Simulation summary

crystal; symmetry; method; mean Bader atomic volume of scandium [Å³]; mean Bader atomic volume of tin [Å³]; mean Bader atomic volume of sulfur [Å³]
Sc2SnS; R-3m; r2SCAN; 11.8; 34.9; 24.5